Computed values

Compound & Symmetry & Case & Functional & Remark & Result & experimental value \\
\hline
RhIn$_4$ (001) surface & P4/mmm & 12.0 Å thick layer & HSE06 hybrid DFT & - & theoretical energy gap 0.0 eV & - \\
Sr3SiO & Imma & - & HSE06 with spin–orbit coupling & - & Seebeck coefficient along c at zero doping and T = 300 K 119 uV/K; Seebeck coefficient along c at zero doping and T = 600 K 17 uV/K; Seebeck coefficient along c at zero doping and T = 900 K 8 uV/K & - \\
ScTi(BO$_3$)$_2$ & P2$_1$/c & temperature: 300, grain: 20 & r2SCAN meta-GGA & without scattering by spins & lattice thermal conductivity along the most conductive direction at 300 K (BTE, r2SCAN) 16.17 W/mK; isotropic average of the lattice thermal conductivity tensor at 300 K without isotopic disorder (phonon Boltzmann equation, r2SCAN meta-GGA) 15.64 W/mK; lattice thermal conductivity along the a axis at 300 K from the Boltzmann transport equation with r2SCAN 14.83 W/mK; phonon thermal conductivity along b at 300 K from r²SCAN Boltzmann transport calculations 16.03 W/mK; lattice thermal conductivity along the c axis at 300 K (BTE, r2SCAN) 14.91 W/mK & - \\
Pd$_4$Pt$_3$In & C2/m & - & r2SCAN meta-GGA & - & unscreened plasma energy of the conduction electrons 4.00 eV; minimum principal-axis bare plasma energy ħω_p,min 3.73 eV; energy of the lowest plasmon mode 22.87 eV; −ε$_1$/ε$_2$ at 633 nm 0.64; absorptance averaged over the solar spectrum in the opaque limit 29 %; visible transmittance T$_{vis}$ at a film thickness of 10 nm 22 % & - \\
Nb$_2$RuSi$_2$ & C2/m & - & r2SCAN meta-GGA & - & V/N 15 Å³/atom & - \\
IrPTe & Pca2$_1$ & - & r2SCAN meta-GGA & - & hole effective mass (harmonic mean over directions) 0.427 m_e & - \\
MgNbRuAl & F-43m & (110) surface, 4.4 Å film & HISS & doubtful: it includes the strain energy of another functional's geometry & surface energy σ 1.9 J m-2 & - \\
WMoO4 & P-1 & - & r2SCAN meta-GGA & - & largest local moment 0.50 μB; magnetization 0.00 T; abs(P(E$_F$)) 0.00 % & - \\
Co4Ni3 & Immm & - & vdW-DF2 & - & net spin moment 1.2 μB per atom & - \\
ZnGaON & Pca21 & N on O's site & r2SCAN with HSE06 band edges & - & PL band width W(300 K) for electron capture by the 0 state 0.36 eV & - \\
Co$_3$AuNi$_4$ & Cm & - & DFT (PBEsol) & - & V/N 11 Å³/atom & - \\
Y2FeIr4Si3 & P-4m2 & - & r2SCAN meta-GGA & - & bulk modulus B 189 GPa & - \\
CsCuBr$_3$ & C222$_1$ & - & r2SCAN+rVV10 & - & 11 component of the elastic stiffness tensor in Voigt notation 33.2 GPa; 12 component of the elastic stiffness tensor in Voigt notation 11.1 GPa; 13 component of the elastic stiffness tensor in Voigt notation 7.6 GPa; 22 component of the elastic stiffness tensor in Voigt notation 37.6 GPa; 23 component of the elastic stiffness tensor in Voigt notation 8.9 GPa; 33 component of the elastic stiffness tensor in Voigt notation 36.3 GPa & - \\
MgPd3Al2 & P4/mmm & - & r2SCAN meta-GGA & - & volume-normalised absorption cross-section of a small spherical particle in water over 400–700 nm 36 μm²/μm³; volume-normalised absorption cross-section of a small spherical particle in water over 700–1350 nm 1.8 μm²/μm³ & - \\
Pt3GaSi4 & P63/mmc & - & r2SCAN meta-GGA & - & bulk modulus B 163 GPa & - \\
Na$_3$Ca$_2$SbO$_6$ & Fddd & - & r2SCAN meta-GGA & - & V/N 13 Å³/atom & - \\
Ba2Ag2O5 & Pbam & - & r2SCAN meta-GGA & - & bulk modulus B 96 GPa & - \\
KGa$_3$Al$_2$SnP$_6$ & P3m1 & - & HSE06 hybrid DFT & - & V/N 22 Å³/atom & - \\
Cs2LiAcCl6 & Fm-3m & - & r2SCAN+rVV10 & - & theoretical energy gap 5.9 eV & - \\
ZnTe & - & strained +4.5% in shear between [001] and [110] & DFT (PBEsol) & - & minimum optical phonon frequency ω$_{min}$ at the Γ point (imaginary modes negative) 181.7 cm⁻¹ & - \\
TlBa$_2$PuF$_8$ & I-4m2 & - & HSE06 hybrid DFT & - & theoretical energy gap 3.6 eV & - \\
ZnBe2Te3 & Imm2 & (312) surface & r2SCAN meta-GGA & - & surface energy σ 0.4 J m-2 & - \\
Ti$_2$CH & R-3m & - & r2SCAN meta-GGA & - & shear modulus 62 GPa; Young's modulus E 165 GPa & - \\
Cu$_2$Te & P2$_1$/c & - & rVV10 & - & θ$_D$^el 215.5 K & Cu2Te (hexagonal, P6/mmm): Debye temperature 220 K \\